First-principles data

## ScPd2Ga intermetallic [P63/mmc]
MACE-MPA-0 (machine-learned potential) results
cell volume: 140.8 Å³
number of atoms in the cell: 8

## ice XI (H2O)
r2SCAN+rVV10 results
cell volume (24 atoms): 237.4 Å³
volume per atom: 9.890 Å³

## hafnium platinum bismuth antimonide (Hf4Pt4BiSb3) [Fmm2]
HSE06+D3(BJ) results
cell volume (Z = 4): 1043 Å³

## AgPb3 intermetallic [Fm-3m]
DFT (LDA) results
cell volume (Z = 4): 416.5 Å³
volume per atom: 26.03 Å³

## calcium tin telluride (CaSnTe2) [P4/mmm]
HISS results
cell volume: 129.5 Å³
number of atoms in the cell: 4
volume per atom: 32.38 Å³

## copper cobalt silicide (CuCoSi) [P-62m]
DFT (r2SCAN) results
cell volume: 102.3 Å³
number of atoms in the cell: 9

## HfCrO4 [P21/c]
PBE+U results
cell volume (24 atoms): 270.0 Å³

## zinc beryllium selenide (Zn3BeSe4) [P-43m]
r2SCAN+rVV10 results
cell volume (Z = 1): 168.0 Å³

## scandium bismuth selenide (Sc5BiSe4) [Immm]
PET-OMat-S (machine-learned potential) results
cell volume (20 atoms): 439.5 Å³

## vanadium iodide (VI3) [P63/mcm]
r2SCAN+rVV10 results
cell volume: 282.4 Å³
number of formula units Z: 2
volume per atom: 35.30 Å³

## copper zinc tin oxide (Cu2ZnSnO4) [P-3m1]
DFT (LDA) results
cell volume: 101.1 Å³
number of formula units Z: 1

## SrNiSn3 intermetallic [I4mm]
DFT (r2SCAN) results
cell volume (Z = 2): 245.3 Å³

## Cs2SrMnI2Br4 [I4/mmm]
r2SCAN+rVV10 results
cell volume: 767.6 Å³
number of formula units Z: 2
volume per atom: 38.38 Å³

## ScZnGa6 intermetallic [Cmmm]
DFT (r2SCAN) results
cell volume (16 atoms): 279.5 Å³

## Cu2Ni5 intermetallic [C2/m]
DFT (PBEsol) results
cell volume: 148.7 Å³
number of formula units Z: 2

## LiCaOsH6 [I-4m2]
DFT (r2SCAN) results
cell volume: 179.1 Å³
number of atoms in the cell: 18

## potassium manganese hydride (K2MnH5) [P4/mmm]
PET-OMat-S (machine-learned potential) results
remark: not the ground state
cell volume: 127.2 Å³
number of atoms in the cell: 8

## RbF3 [R-3m]
PBE0 results
cell volume (hexagonal axes, 12 atoms): 210.4 Å³

## palladium gold germanide (Pd8AuGe2) [C2/m]
DFT (r2SCAN) results
cell volume: 336.4 Å³
number of formula units Z: 2

## iridium silicide (Ir3Si) [I4/mcm]
PET-OMAD-S (machine-learned potential) results
cell volume: 217.3 Å³
number of formula units Z: 4

## Ga5PAs3Sb [R3m]
DFT (r2SCAN) results
cell volume (hexagonal axes): 702.2 Å³
number of atoms in the cell: 30
volume per atom: 23.41 Å³

## lanthanum scandium gold silicide (LaScAuSi2) [I-4m2]
DFT (PBEsol) results
cell volume: 200.7 Å³
number of atoms in the cell: 10

## WMoAl2 [Pmmm]
PET-OMAD-S (machine-learned potential) results
cell volume: 60.36 Å³
number of formula units Z: 1

## rubidium sodium cobalt chloride (RbNaCo2Cl6) [C2/c]
r2SCAN+U+rVV10 results
cell volume: 998.0 Å³
number of formula units Z: 4
volume per atom: 24.95 Å³